ordered HgSe0.2S0.8 (P3m1) by r2SCAN+rVV10 → electronic density of states N(EF) with SO coupling 0.00 per eV per atom
PbCPH6Br3 (Pm) by r2SCAN+rVV10 → distance between the nearest carbon and hydrogen atoms 1.09 angstrom, distance between the nearest phosphorus and hydrogen atoms 1.40 angstrom, distance between the nearest hydrogen and bromine atoms 2.58 angstrom, distance between the nearest lead and bromine atoms 2.93 angstrom